At the PBEsol + SOC level, GeSbTi (P4/nmm) shows a bulk resistivity at room temperature of 22.0 uOhm cm.
At the DFT-r2SCAN level, CaN3Ti2 (P-3m1) shows a B0 of 222 GPa.